Ga3AlN2As2 [Cmm2] / DFT-PBEsol / cell volume: 259.4 Å³ / number of atoms in the cell: 16
fluorite-type PtSn2 [Fm-3m] / DFT-PBEsol / unit cell volume: 269.3 Å³ / number of atoms in the cell: 12 / volume per atom: 22.44 Å³
ZrMnP [P-62m] / DFT-r2SCAN / cell volume V (Z = 3): 137.6 Å³ / volume per atom: 15.29 Å³
Ba2NiF6 [I4/mmm] / DFT-r2SCAN / unit-cell volume (18 atoms): 266.5 Å³
La3ScCo4Te4 [P-43m] / DFT-PBE / unit cell volume (Z = 1): 268.2 Å³
CsZn4As2P [P4/mmm] / DFT-r2SCAN / conventional cell volume: 180.5 Å³ / number of formula units Z: 1
Fe2CoNi [Pmm2] / PET-OMat-S (machine-learned potential) / cell volume V (Z = 1): 45.70 Å³
YZrZn6 [P-6m2] / DFT-r2SCAN / volume of the unit cell (Z = 1): 136.3 Å³ / volume per atom: 17.04 Å³
WCoGe [P3112] / DFT-PBEsol / volume of the conventional unit cell (Z = 3): 121.6 Å³
bismuth antimonate (BiSbO4) [Cmc21] / MACE-MPA-0+D3(BJ) (machine-learned potential) / cell volume V: 322.1 Å³ / number of formula units Z: 4
WSi2P4 [P63/mmc] / DFT-r2SCAN / unit-cell volume (14 atoms): 267.7 Å³
anatase (titanium dioxide) / DFT-PBEsol / volume of the unit cell (Z = 4): 136.2 Å³